Computed values

## Ba/AlGaSb2(110) Schottky contact
DFT (r2SCAN) results
energy per unit interface area: -1.98 J m⁻²

## C4H2Cl2N4O3 (No. 14)
hybrid DFT (HSE06) results
calculated E_gap: 4.33 eV

## HgLi2Se2 (No. 139)
DFT-PBEsol results
wavenumber of the lowest-lying optical phonon at the Brillouin zone centre (negative if imaginary): -42.78 1/cm

## Sc3Sb2Se (Immm)
hybrid DFT (HSE06) results
wavenumber of the lowest-lying optical phonon at the Brillouin zone centre (negative if imaginary): 66.49 1/cm

## Hf2SnTiO8 (Cmm2)
DFT-PBEsol results
hole effective mass mh* harmonically averaged over directions: 1.921 mₑ
arithmetic mean of the Voigt and Reuss shear moduli: 100.4 GPa
aggregate Young's modulus Y (VRH): 260.6 GPa
Poisson's ratio νH in the Hill approximation: 0.297
longitudinal wave speed cL in a polycrystal: 6.773 km/s

## EuZrB2O6 (No. 148)
DFT (r2SCAN) results
calculated smallest direct band-gap energy Eg,dir: 0.69 eV

## beta-ThNa2F6
DFT (r2SCAN) results
longitudinal piezoelectric e constant maximised over direction: 0.20 C/m²
maximum longitudinal piezoelectric strain constant: 5.0 pC/N
maximum shear piezoelectric coefficient d: 10.5 pC/N
hydrostatic d coefficient magnitude: 0.0 pC/N
maximum longitudinal piezoelectric voltage coefficient: 82.6 mV m/N
maximum thickness-mode electromechanical coupling coefficient k_t²: 0.8 %

## Sr3NiRhO6 (R-3c)
hybrid DFT (HSE06) results
calculated E_gap: 1.43 eV

## LiCa7V8O16 (C2/m)
DFT (r2SCAN) results
shear modulus μ: 96 GPa
E-modulus: 237 GPa

## thorium sesquisulfide (No. 62)
hybrid DFT (HSE06) results
calculated E_gap: 0.00 eV

## gray arsenic, under 2 GPa
rVV10 results
calculated E_gap: 0.00 eV
measured: As (amorphous) at ambient pressure: band gap 1.18 eV (300 K)

## OsTl3F8 (No. 186)
DFT (r2SCAN) results
magnitude of the spin contribution to the osmium magnetic moment in the presence of SOC: 1.33 μB

## monticellite (CaMgSiO4) (Pnma)
DFT (r2SCAN) results
average phonon frequency of the Ca atoms: 236 1/cm
average phonon frequency of the Mg atoms: 313 1/cm
average phonon frequency of the Si atoms: 591 1/cm
average phonon frequency of the O atoms: 486 1/cm

## copper vanadium selenide (No. 215)
ensemble Monte Carlo (on r2SCAN's valleys corrected by HSE06) results
electron velocity roll-off from the peak field Ep to 2E_p: 6 %
peak electron drift velocity: 0.18 10⁷ cm/s
field required for 90% of maximum electron velocity: 140 kV/cm
electron drift mobility in the field direction from Monte Carlo simulation: 22 cm2/V·s
electron ⟨E⟩ at 100 kV/cm: 0.062 eV
average electron transit velocity for the first 50 nm traveled in a 100 kV/cm field: 0.14 10⁷ cm/s

## ordered HfS1.75Se0.25, nanosheet
SCAN+rVV10 results
electron affinity: 5.15 eV

## GaFeBi2O6 (No. 14)
r2SCAN+U results
average Bader volume per Bi atom: 16.3 Å3
average Bader volume per Fe atom: 7.5 Å3
average Bader volume per Ga atom: 6.9 Å3
average Bader volume per O atom: 11.9 Å3